compound, symmetry, case, functional, result
Ba₄La₂Cu₆O₁₃, Fmmm, "neutral copper vacancy, Cu-rich growth, Wyckoff site 16m at (0, 0.25, 0.32)", DFT-r2SCAN, unrelaxed formation energy 3.16 eV
Cu₃TaSe₃S, R3m, "neutral sulfur vacancy, under sulfur-rich conditions", DFT-r2SCAN, unrelaxed formation energy 4.45 eV; change of net moment 0.0 μB
KLiSe, P4/nmm, "neutral lithium vacancy, under lithium-rich conditions", DFT-r2SCAN, unrelaxed formation energy 3.47 eV
ErZn11Al, C2/m, "neutral Al vacancy, Al-rich", DFT-r2SCAN, unrelaxed formation energy 0.89 eV